First-principles data

Q: What does r²SCAN+U give for BaSrFe4O8 [Imm2, no. 44]?
A: The electric field gradient V_zz at Ba is -12.9 ×10²¹ V/m², the EFG asymmetry parameter η at the Ba site is 0.07, the unsigned quadrupole coupling constant (QCC) of Ba is 73.6 MHz, the highest-frequency Ba NQR line is 36.8 MHz, the electric field gradient V_zz at Sr is 4.77 ×10²¹ V/m² and the EFG asymmetry parameter η at the Sr site is 0.72.

Q: What does r²SCAN+rVV10 give for MgPSe2S [C2/m]?
A: The hull distance is 3 meV/atom, the cohesive energy per atom is 3.56 eV per atom and the calculated density is 3.55 g/cm³.

Q: What does r2SCAN give for Y3Cu3Ga8 [C2/m, no. 12]?
A: The ε_2 at 0.5 eV excluding the intraband (Drude) term is 76, the ε_2 at 0.75 eV excluding the intraband (Drude) term is 52, the ε_2 at 1 eV excluding the intraband (Drude) term is 38, the ε_2 at 1.25 eV excluding the intraband (Drude) term is 35, the ε_2 at 1.5 eV excluding the intraband (Drude) term is 32 and the ε_2 at 2 eV excluding the intraband (Drude) term is 26.

Q: What does r2SCAN give for Sr2Ni2Ge2N [C2/m, no. 12]?
A: The minimum Ni–N interatomic distance is 1.75 Å, the minimum Ni–Ge interatomic distance is 2.35 Å and the minimum Sr–N interatomic distance is 2.70 Å.

Q: What does r²SCAN with HSE06 band edges give for Al replacing Be (AlBe) in Cd3BeS4 [P-43m, no. 215] (at the defect's most favorable μ limit)?
A: The formation energy (charge +1, Fermi level at VBM) is -2.30 eV, the formation energy (charge 0, Fermi level at VBM) is 0.42 eV and the formation energy (charge -1, Fermi level at VBM) is 3.97 eV.

Task: estimate the r2SCAN result for HoPtAl (1 0 1) [Pnma, no. 62] (HoPt-terminated, with Ho beneath).
Answer: average surface stress (f_xx + f_yy)/2 (positive in tension) 2.1 N/m

Task: estimate the r2SCAN result for CaPd3Ga2 [P6/mmm, no. 191] (remark: metallic, and in good metals electrons carry most of the heat).
Answer: Pugh's ductility index (B/G) 2.04, speed of longitudinal sound waves 5.00 km/s, speed of sound (transverse waves) 2.72 km/s, Debye sound velocity v_D 3.04 km/s, T_D 346 K and theoretical minimum κ_L 0.85 W/mK

Q: What does r2SCAN give for IrGe2 [I4/mcm, no. 140]?
A: The electric field gradient V_zz at Ge is 5.40 ×10²¹ V/m², the unsigned quadrupole coupling constant (QCC) of Ge is 25.6 MHz and the highest-frequency Ge NQR line is 4.26 MHz.

Task: estimate the PBEsol result for SrCuO6I [P312] (+1.5% uniaxial strain along [1-100]) (remark: doubtful: two programs disagree under PBEsol).
Answer: net magnetic moment μ 0.22 μB/atom

Task: estimate the PET-MAD-S 1.6 (machine-learned potential) result for LaTiIr2Ga [I-4m2].
Answer: lowest zone-center optical phonon frequency (negative if imaginary) 82.95 1/cm

Task: estimate the HSE06 result for SrH2F4 [Fddd, no. 70].
Answer: K_0 47 GPa

Q: What does r²SCAN+U give for Ba8Mn4O13 [C2]?
A: The ΔH_f is -2.58 eV per atom.